Crystal	Space group	Functional	Energy of formation [eV/atom]
Ag2In2SSe3	C2	optPBE-vdW	-0.43